Simulation summary

crystal	symmetry	theory	VB1–VB2 splitting in the spin channel of the VBM [eV]
MnYCsTe$_{3}$	No. 63	r²SCAN+rVV10	0.05
Ca5MnSe6	C2/m	r²SCAN+rVV10	0.00